Simulation summary

formula  symmetry  theory  remark  result
Ir2B  P63/mmc  DFT-r2SCAN  -  cell volume V (Z = 2) 71.04 Å³
orthorhombic Hf2TaZr3GaBi2  Amm2, No. 38  DFT (LDA)  -  cell volume V 376.3 Å³; number of atoms in the cell 18
PtAu8  I4/mmm  DFT-r2SCAN  -  cell volume V (Z = 2) 312.8 Å³
monoclinic Sc2MnCo2Al  C2/m, No. 12  DFT-PBEsol  -  cell volume V (12 atoms) 170.4 Å³
PdAu3  I4/mmm  DFT-r2SCAN  -  cell volume V (Z = 2) 134.6 Å³; volume per atom 16.82 Å³
rhombohedral PbCd4SeTe4  R3m, No. 160  r²SCAN50  -  cell volume V (hexagonal axes, Z = 3) 1055 Å³
AgAlF6  R-3  DFT-PBEsol  -  cell volume V (hexagonal axes, Z = 3) 289.5 Å³
cubic LiMgRhH6  F-43m, No. 216  mBEEF  -  cell volume V (Z = 4) 282.2 Å³
tetragonal HfZr2S6  I4/mmm, No. 139  MACE-MPA-0 (machine-learned potential)  -  cell volume V 366.7 Å³; number of atoms in the cell 18
rhombohedral Gd4Fe9Co5  R-3m, No. 166  DFT-PBE  -  cell volume V (hexagonal axes, Z = 3) 813.8 Å³
monoclinic ScZr2N3  C2/m, No. 12  DFT-r2SCAN  -  cell volume V 141.9 Å³; number of formula units Z 2
orthorhombic CsNaS3  Cmc21, No. 36  r²SCAN+rVV10  -  cell volume V 614.4 Å³; number of formula units Z 4; volume per atom 30.72 Å³
trigonal AgB  P-3m1, No. 164  TM  -  cell volume V (4 atoms) 49.57 Å³
cubic AgO (silver(II) oxide)  Pm-3n, No. 223  DFT-r2SCAN  -  cell volume V 208.0 Å³; number of formula units Z 8
trigonal In3AlP2As2  P3m1, No. 156  DFT-PBEsol  -  cell volume V 203.0 Å³; number of formula units Z 1; volume per atom 25.38 Å³
orthorhombic RbAuO2  Cmcm, No. 63  DFT-HSE06  -  cell volume V 354.1 Å³; number of formula units Z 4
Ge2SbAsTe5  P3m1  rev-vdW-DF2  -  cell volume V 259.6 Å³; number of atoms in the cell 9
tetragonal Pt2Ir3Al5  P4/mmm, No. 123  DFT-PBEsol  -  cell volume V 138.1 Å³; number of atoms in the cell 10
rhombohedral MgZnTe2  R3m, No. 160  DFT-HSE06  -  cell volume V (hexagonal axes, 12 atoms) 375.6 Å³
monoclinic Si3CN4  Pm, No. 6  DFT-PBEsol  -  cell volume V 84.98 Å³; number of formula units Z 1; volume per atom 10.62 Å³
orthorhombic Ti2TaMo3  Cmmm, No. 65  HISS  -  cell volume V (Z = 2) 190.3 Å³; volume per atom 15.86 Å³
orthorhombic CsKSiF2Br2Cl2  F222, No. 22  PET-MAD-S 1.6 (machine-learned potential)  -  cell volume V (Z = 4) 999.5 Å³
bcc nickel  -  SevenNet-0 (machine-learned potential)  -  cell volume V (2 atoms) 21.72 Å³
trigonal Sr2SeI2  P-3m1, No. 164  r²SCAN+D4  -  cell volume V (Z = 1) 197.1 Å³
orthorhombic YbAu3  Pmmn, No. 59  DFT-PBEsol  -  cell volume V 151.1 Å³; number of atoms in the cell 8; volume per atom 18.89 Å³
orthorhombic K5H4I  Immm, No. 71  DFT-r2SCAN  -  cell volume V 573.0 Å³; number of atoms in the cell 20
orthorhombic Sr3Pd4Bi4  Immm, No. 71  r²SCAN+rVV10  -  cell volume V (Z = 2) 595.5 Å³
tetragonal Cu3PTe4  I-42m, No. 121  PET-OMat-S (machine-learned potential)  -  cell volume V 418.3 Å³; number of formula units Z 2
Cs6Sn2Bi3Sb3  P1  DFT-PBEsol  doubtful: it relaxed to a cell whose proportions differ from the given one's by over 8%  cell volume V (Z = 1) 627.6 Å³
orthorhombic IrB2 (iridium diboride)  Pmmn, No. 59  DFT-PBEsol  -  cell volume V 56.43 Å³; number of atoms in the cell 6
rhombohedral Ti2S3Te  R-3m, No. 166  DFT-PBEsol  -  cell volume V (hexagonal axes) 730.9 Å³; number of formula units Z 6; volume per atom 20.30 Å³
orthorhombic Cs2FeO4 (cesium ferrate)  Pnma, No. 62  r²SCAN+U  -  cell volume V (28 atoms) 587.4 Å³